DFT results

Compound	Space group	Theory	Result
Sr6MgW4O18	P1	r2SCAN+U	electron DOS mass m_de 11 m_e; conduction band effective density of states N_c at 300 K 8.8e+20 per cm³; energy offset of the next same-spin conduction band 0.01 eV; energy offset to the CBM of the other spin channel 0.01 eV; hole effective mass 31 m_e; density of states effective mass of holes 8.5 m_e
FrCuS	Cmcm	r2SCAN+rVV10	electron DOS mass m_de 0.59 m_e; conduction band effective density of states N_c at 300 K 1.1e+19 per cm³; energy distance from the lowest conduction band to the next 0.06 eV; hole effective mass 0.70 m_e; density of states effective mass of holes 2.0 m_e; valence-band effective DOS at 300 K 7e+19 per cm³
CdGaAlTe4	I-4	r2SCAN+rVV10	electron DOS mass m_de 0.34 m_e; conduction band effective density of states N_c at 300 K 4.9e+18 per cm³; energy distance from the lowest conduction band to the next 0.89 eV; hole effective mass 0.61 m_e; density of states effective mass of holes 1.3 m_e; valence-band effective DOS at 300 K 3.6e+19 per cm³
Rb4H2IBr	P2/m	r2SCAN+rVV10	electron DOS mass m_de 0.49 m_e; conduction band effective density of states N_c at 300 K 8.6e+18 per cm³; energy distance from the lowest conduction band to the next 0.19 eV; hole effective mass 12 m_e; density of states effective mass of holes 8.9 m_e; valence-band effective DOS at 300 K 6.6e+20 per cm³
Ba3Bi2O6	P-1	DFT-r2SCAN	electron DOS mass m_de 5.1 m_e; conduction band effective density of states N_c at 300 K 2.9e+20 per cm³; energy distance from the lowest conduction band to the next 0.04 eV; hole effective mass 5.5 m_e; density of states effective mass of holes 5.5 m_e; valence-band effective DOS at 300 K 3.3e+20 per cm³
K3Li2PdF9	P-3m1	DFT-r2SCAN	electron DOS mass m_de 8.3 m_e; conduction band effective density of states N_c at 300 K 6e+20 per cm³; energy distance from the lowest conduction band to the next 0.09 eV; hole effective mass 5.0 m_e; density of states effective mass of holes 9.1 m_e; valence-band effective DOS at 300 K 6.9e+20 per cm³
C7H11NO4S	P-1	r2SCAN+rVV10	electron DOS mass m_de 7.6 m_e; conduction band effective density of states N_c at 300 K 5.3e+20 per cm³; energy distance from the lowest conduction band to the next 0.01 eV; hole effective mass 5.6 m_e; density of states effective mass of holes 8.2 m_e; valence-band effective DOS at 300 K 5.9e+20 per cm³
Cs3RbV2O7	C2/m	DFT-r2SCAN	electron DOS mass m_de 3.9 m_e; conduction band effective density of states N_c at 300 K 1.9e+20 per cm³; energy distance from the lowest conduction band to the next 0.00 eV; hole effective mass 12 m_e; density of states effective mass of holes 9.5 m_e; valence-band effective DOS at 300 K 7.3e+20 per cm³
SrSmInBr6	P-31c	r2SCAN+rVV10	electron DOS mass m_de 2.8 m_e; conduction band effective density of states N_c at 300 K 1.2e+20 per cm³; energy distance from the lowest conduction band to the next 0.03 eV; hole effective mass 0.79 m_e; density of states effective mass of holes 0.75 m_e; valence-band effective DOS at 300 K 1.6e+19 per cm³
Li4BiInO6	C2	DFT-r2SCAN	electron DOS mass m_de 0.52 m_e; conduction band effective density of states N_c at 300 K 9.3e+18 per cm³; energy distance from the lowest conduction band to the next 3.78 eV; hole effective mass 2.8 m_e; density of states effective mass of holes 6.6 m_e; valence-band effective DOS at 300 K 4.3e+20 per cm³
Rb2PbO3	Cmc21	DFT-r2SCAN	electron DOS mass m_de 0.50 m_e; conduction band effective density of states N_c at 300 K 9e+18 per cm³; energy distance from the lowest conduction band to the next 1.88 eV; hole effective mass 9.1 m_e; density of states effective mass of holes 12 m_e; valence-band effective DOS at 300 K 1e+21 per cm³
Li2CaP2O7	R32	DFT-r2SCAN	electron DOS mass m_de 0.61 m_e; conduction band effective density of states N_c at 300 K 1.2e+19 per cm³; energy distance from the lowest conduction band to the next 1.99 eV; hole effective mass 3.3 m_e; density of states effective mass of holes 7.0 m_e; valence-band effective DOS at 300 K 4.6e+20 per cm³
BaZrSe3 (barium zirconium selenide)	Pnma	r2SCAN+rVV10	electron DOS mass m_de 0.60 m_e; conduction band effective density of states N_c at 300 K 1.2e+19 per cm³; energy distance from the lowest conduction band to the next 0.00 eV; hole effective mass 0.66 m_e; density of states effective mass of holes 1.2 m_e; valence-band effective DOS at 300 K 3.1e+19 per cm³
Rb2CdGeBr6	R-3	r2SCAN+rVV10	electron DOS mass m_de 0.64 m_e; conduction band effective density of states N_c at 300 K 1.3e+19 per cm³; energy distance from the lowest conduction band to the next 2.33 eV; hole effective mass 0.68 m_e; density of states effective mass of holes 2.1 m_e; valence-band effective DOS at 300 K 7.7e+19 per cm³
Al2S2BrCl	Cm	r2SCAN+rVV10	electron DOS mass m_de 2.1 m_e; conduction band effective density of states N_c at 300 K 7.5e+19 per cm³; energy distance from the lowest conduction band to the next 0.60 eV; hole effective mass 1.5 m_e; density of states effective mass of holes 4.4 m_e; valence-band effective DOS at 300 K 2.3e+20 per cm³
CsBa2NpO5	Immm	DFT-r2SCAN	electron DOS mass m_de 22 m_e; conduction band effective density of states N_c at 300 K 2.6e+21 per cm³; energy offset of the next same-spin conduction band 0.00 eV; hole effective mass 45 m_e; density of states effective mass of holes 12 m_e; valence-band effective DOS at 300 K 1e+21 per cm³
La2CoPdO6	P21/c	r2SCAN+U	electron DOS mass m_de 5.4 m_e; conduction band effective density of states N_c at 300 K 3.2e+20 per cm³; energy offset of the next same-spin conduction band 0.00 eV; hole effective mass 1.5 m_e; density of states effective mass of holes 1.6 m_e; valence-band effective DOS at 300 K 5.1e+19 per cm³
LaLu3S6	P21/m	DFT-r2SCAN	electron DOS mass m_de 0.75 m_e; conduction band effective density of states N_c at 300 K 1.6e+19 per cm³; energy distance from the lowest conduction band to the next 0.65 eV; hole effective mass 0.64 m_e; density of states effective mass of holes 0.79 m_e; valence-band effective DOS at 300 K 1.8e+19 per cm³
C18H38FeN14Ni	P-1	r2SCAN+rVV10	electron DOS mass m_de 9.9 m_e; conduction band effective density of states N_c at 300 K 7.8e+20 per cm³; energy offset of the next same-spin conduction band 0.18 eV; energy offset to the CBM of the other spin channel 1.31 eV; hole effective mass 14 m_e; density of states effective mass of holes 6.9 m_e
C4H5N3	Cmc21	r2SCAN+rVV10	electron DOS mass m_de 4.0 m_e; conduction band effective density of states N_c at 300 K 2e+20 per cm³; energy distance from the lowest conduction band to the next 0.29 eV; hole effective mass 24 m_e; density of states effective mass of holes 22 m_e; valence-band effective DOS at 300 K 2.6e+21 per cm³
two-layer pseudowollastonite (monocalcium silicate)	-	DFT-r2SCAN	electron DOS mass m_de 0.48 m_e; conduction band effective density of states N_c at 300 K 8.5e+18 per cm³; energy distance from the lowest conduction band to the next 1.36 eV; hole effective mass 4.4 m_e; density of states effective mass of holes 6.4 m_e; valence-band effective DOS at 300 K 4.1e+20 per cm³
RbCeMnS3	Cmcm	r2SCAN+rVV10	electron DOS mass m_de 6.0 m_e; conduction band effective density of states N_c at 300 K 3.7e+20 per cm³; energy offset of the next same-spin conduction band 0.07 eV; density of states effective mass of holes 25 m_e; valence-band effective DOS at 300 K 3.2e+21 per cm³; ΔE to next VB (same spin) 0.00 eV
KCeGeSe4	P21	r2SCAN+rVV10	electron DOS mass m_de 5.2 m_e; conduction band effective density of states N_c at 300 K 3e+20 per cm³; energy offset of the next same-spin conduction band 0.00 eV; energy offset to the CBM of the other spin channel 0.18 eV; density of states effective mass of holes 13 m_e; valence-band effective DOS at 300 K 1.1e+21 per cm³
mikasaite (ferric sulphate)	-	r2SCAN+U	electron DOS mass m_de 23 m_e; conduction band effective density of states N_c at 300 K 2.7e+21 per cm³; energy offset of the next same-spin conduction band 0.00 eV; energy offset to the CBM of the other spin channel 0.03 eV; hole effective mass 13 m_e; density of states effective mass of holes 13 m_e
Zn3MnFe8O16	P-4m2	r2SCAN+U	electron DOS mass m_de 2.5 m_e; conduction band effective density of states N_c at 300 K 9.9e+19 per cm³; energy offset of the next same-spin conduction band 0.04 eV; hole effective mass 3.1 m_e; density of states effective mass of holes 9.0 m_e; valence-band effective DOS at 300 K 6.8e+20 per cm³
In3VO7	Cmcm	DFT-r2SCAN	electron DOS mass m_de 1.7 m_e; conduction band effective density of states N_c at 300 K 5.8e+19 per cm³; energy distance from the lowest conduction band to the next 0.09 eV; hole effective mass 1.8 m_e; density of states effective mass of holes 2.8 m_e; valence-band effective DOS at 300 K 1.2e+20 per cm³
CoSeO3·2H2O	P21/c	r2SCAN+U	electron DOS mass m_de 31 m_e; conduction band effective density of states N_c at 300 K 4.2e+21 per cm³; energy offset of the next same-spin conduction band 0.00 eV; hole effective mass 18 m_e; density of states effective mass of holes 9.2 m_e; valence-band effective DOS at 300 K 7e+20 per cm³
NaLi2CrF6	R3	r2SCAN+U	electron DOS mass m_de 20 m_e; conduction band effective density of states N_c at 300 K 2.3e+21 per cm³; energy offset of the next same-spin conduction band 0.02 eV; energy offset to the CBM of the other spin channel 0.85 eV; hole effective mass 22 m_e; density of states effective mass of holes 25 m_e
Ba3AgNb2O9	C2/m	DFT-r2SCAN	electron DOS mass m_de 4.7 m_e; conduction band effective density of states N_c at 300 K 2.5e+20 per cm³; energy offset of the next same-spin conduction band 2.02 eV; hole effective mass 1.5 m_e; density of states effective mass of holes 4.3 m_e; valence-band effective DOS at 300 K 2.2e+20 per cm³
TlAlThS4	P21/m	r2SCAN+rVV10	electron DOS mass m_de 1.9 m_e; conduction band effective density of states N_c at 300 K 6.4e+19 per cm³; energy distance from the lowest conduction band to the next 0.19 eV; hole effective mass 0.76 m_e; density of states effective mass of holes 1.6 m_e; valence-band effective DOS at 300 K 4.9e+19 per cm³
Na3Sc3TiS8	R-3m	DFT-r2SCAN	electron DOS mass m_de 2.5 m_e; conduction band effective density of states N_c at 300 K 1e+20 per cm³; energy distance from the lowest conduction band to the next 0.02 eV; hole effective mass 0.67 m_e; density of states effective mass of holes 1.8 m_e; valence-band effective DOS at 300 K 6.3e+19 per cm³
Ca3TeS2	Immm	r2SCAN+rVV10	electron DOS mass m_de 0.87 m_e; conduction band effective density of states N_c at 300 K 2e+19 per cm³; energy distance from the lowest conduction band to the next 0.54 eV; hole effective mass 0.49 m_e; density of states effective mass of holes 0.63 m_e; valence-band effective DOS at 300 K 1.3e+19 per cm³